[r2SCAN meta-GGA] Hf2MoGa (P4/mmm, No. 123): CIE L* = 75, a* (CIELAB colour) = 0.00, yellowness (b*) = -4, chroma in the CIE L*a*b* colour space = 4